At the r2SCAN meta-GGA level, SnSiGe₂ in Pmn2₁, no. 31 shows an avg. distance from Si to its 4 NNs of 2.472 Å.